Simulation summary

crystal & symmetry & case & theory & binding energy of chains in HSE06 without a dispersion term [meV/Å] \\
\hline
I6 Pd1 Se2 & P$\bar{1}$, No. 2 & scheme: MBD-FI, parts: chains & the tool for HSE06 with many-body dispersion & -20 \\